First-principles data

Formula; Symmetry; Theory; Spectral width of the hyperbolic regime [eV]; Average interband ε₂ between 800 and 2500 nm
orthorhombic NiTh; Pnma; r2SCAN meta-GGA; 0.00; 62